{"compound": "NdPdAs", "space_group": "P63/mmc", "system": "mobile holes (h⁺)", "method": "r2SCAN + spin-orbit coupling", "remark": "The undoped crystal's own electrons and holes change the coefficient by 10 μV/K or more up to 10²⁰ per cm³ at 300 K, up to 10²¹ at 600 K and up to 10²¹ at 900 K, and the second set's often at heavier doping and lower temperature too. Those values, of which some even have their sign reversed, hang on the overlap, and on giving electrons and holes the same relaxation time. r2SCAN can close a real gap. In the DFT code and without spin-orbit coupling, HSE06 gives these bands no gap", "highest power factor over relaxation time (300 K) [×10¹⁰ W/(m K² s)]": 0.89, "highest power factor over relaxation time (600 K) [×10¹⁰ W/(m K² s)]": 2.1, "highest power factor over relaxation time (900 K) [×10¹⁰ W/(m K² s)]": 2.4}